Compound & Symmetry & System & Functional & Computed band gap Eg [eV] \\
\hline
monoclinic Ga2CaSr2As4 & C2/m, #12 & -1.2% (001) biaxial strain & hybrid DFT (HSE06) & 0.46 \\
monoclinic OsYCa2O6 & P2_1/c, #14 & - & hybrid DFT (HSE06) & 2.37 \\
monoclinic PbP2O6 & P2_1/c, #14 & - & hybrid DFT (HSE06) & 5.90 \\
Pt2TaMg & - & (110)-oriented slab, around 12 angstroms thick, outermost magnesium swapped out for zinc & DFT (r2SCAN) & 0.00 \\